First-principles data

| Compound | Space group | Theory | Remark | Enthalpy of formation [eV atom⁻¹] |
|---|---|---|---|---|
| MoReSe4 | Cm | r²SCAN+D3(BJ) | - | -0.5 |
| AgAl₂₃Sn₁₂Te₁₂ | P1 | HSEsol | - | -0.1 |
| Ba₂YZrO₆ | C2/m | LDA | doubtful: it includes the strain energy of another functional's geometry | -3.4 |
| Ba₂AuInO₄ | P4/mmm | MACE-MPA-0 (machine-learned potential) | - | -2.0 |